We ran r2SCAN meta-GGA on Ti2Ga3Al4 [C2/m, #12] and found that its V_zz at the Ti nucleus is -2.17 ×10²¹ V/m², its EFG asymmetry parameter η at the Ti site is 0.62, its Ti quadrupolar coupling constant C_Q (absolute value) is 12.9 MHz and its highest nuclear quadrupole resonance frequency of titanium is 2.66 MHz.